Task: estimate the r²SCAN result for Sc4Ni3Ga16 (P4/mmm).
Answer: 400–700 nm absorption cross section per volume of a sphere in water in the small-particle limit 10 μm²/μm³ and 700–1350 nm absorption cross section per volume of a sphere in water in the small-particle limit 3.4 μm²/μm³

Task: estimate the r²SCAN result for Y2NiGa3 (P3m1).
Answer: 400–700 nm absorption cross section per volume of a sphere in water in the small-particle limit 17 μm²/μm³ and 700–1350 nm absorption cross section per volume of a sphere in water in the small-particle limit 5.5 μm²/μm³

Task: estimate the r²SCAN result for BaSrSn4 (F-43m).
Answer: 400–700 nm absorption cross section per volume of a sphere in water in the small-particle limit 22 μm²/μm³ and 700–1350 nm absorption cross section per volume of a sphere in water in the small-particle limit 2.6 μm²/μm³

Q: What does r²SCAN give for AcMgPtZn2 (Imm2)?
A: The 400–700 nm absorption cross section per volume of a sphere in water in the small-particle limit is 23 μm²/μm³ and the 700–1350 nm absorption cross section per volume of a sphere in water in the small-particle limit is 3.5 μm²/μm³.

Task: estimate the r²SCAN result for Hf2AlGe3 (Amm2).
Answer: 400–700 nm absorption cross section per volume of a sphere in water in the small-particle limit 9.4 μm²/μm³ and 700–1350 nm absorption cross section per volume of a sphere in water in the small-particle limit 4.7 μm²/μm³

Task: estimate the r2SCAN+rVV10 result for SrMnC (P4/nmm).
Answer: 400–700 nm absorption cross section per volume of a sphere in water in the small-particle limit 26 μm²/μm³ and 700–1350 nm absorption cross section per volume of a sphere in water in the small-particle limit 8.3 μm²/μm³

Task: estimate the r²SCAN result for PdPt6Zn (P4/mmm).
Answer: 400–700 nm absorption cross section per volume of a sphere in water in the small-particle limit 14 μm²/μm³ and 700–1350 nm absorption cross section per volume of a sphere in water in the small-particle limit 2.5 μm²/μm³

Task: estimate the r²SCAN result for YRh8P2 (C2/m).
Answer: 400–700 nm absorption cross section per volume of a sphere in water in the small-particle limit 14 μm²/μm³ and 700–1350 nm absorption cross section per volume of a sphere in water in the small-particle limit 3.1 μm²/μm³

Q: What does r²SCAN give for YAg2Zn5 (Immm)?
A: The 400–700 nm absorption cross section per volume of a sphere in water in the small-particle limit is 19 μm²/μm³ and the 700–1350 nm absorption cross section per volume of a sphere in water in the small-particle limit is 3.4 μm²/μm³.

Q: What does r²SCAN give for AgPdSe2 (R-3m)?
A: The 400–700 nm absorption cross section per volume of a sphere in water in the small-particle limit is 34 μm²/μm³ and the 700–1350 nm absorption cross section per volume of a sphere in water in the small-particle limit is 3.7 μm²/μm³.

Q: What does r²SCAN give for MgPdCuZn (F-43m)?
A: The 400–700 nm absorption cross section per volume of a sphere in water in the small-particle limit is 38 μm²/μm³ and the 700–1350 nm absorption cross section per volume of a sphere in water in the small-particle limit is 0.62 μm²/μm³.

Task: estimate the r²SCAN result for Y2Pd2Al (C2/c).
Answer: 400–700 nm absorption cross section per volume of a sphere in water in the small-particle limit 28 μm²/μm³ and 700–1350 nm absorption cross section per volume of a sphere in water in the small-particle limit 4.4 μm²/μm³

Task: estimate the r²SCAN result for PdPt (I41/amd).
Answer: 400–700 nm absorption cross section per volume of a sphere in water in the small-particle limit 12 μm²/μm³ and 700–1350 nm absorption cross section per volume of a sphere in water in the small-particle limit 2.4 μm²/μm³

Q: What does r²SCAN give for BaPd2Al9 (P6/mmm)?
A: The 400–700 nm absorption cross section per volume of a sphere in water in the small-particle limit is 9.8 μm²/μm³ and the 700–1350 nm absorption cross section per volume of a sphere in water in the small-particle limit is 3.8 μm²/μm³.

Task: estimate the r²SCAN result for Ni6GaAs (P4/mmm).
Answer: 400–700 nm absorption cross section per volume of a sphere in water in the small-particle limit 17 μm²/μm³ and 700–1350 nm absorption cross section per volume of a sphere in water in the small-particle limit 2.3 μm²/μm³

Task: estimate the r²SCAN result for Sc3PtSn3 (C2/m).
Answer: 400–700 nm absorption cross section per volume of a sphere in water in the small-particle limit 14 μm²/μm³ and 700–1350 nm absorption cross section per volume of a sphere in water in the small-particle limit 6.5 μm²/μm³